First-principles data

At the r2SCAN level, orthorhombic EuYbPd₂Pb₄ (Amm2) shows a sizes of spin moments (with spin-orbit coupling, Eu) of 6.81 μB.